Compound & Space group & Theory & Resistivity times mean free path along worst axis [×10⁻¹⁶ Ω m²] \\
\hline
RuVNb2 & P4/mmm, #123 & r2SCAN meta-GGA & 14.4 \\
Au5Ga2Bi2 & P-1 & r2SCAN meta-GGA & 26.9 \\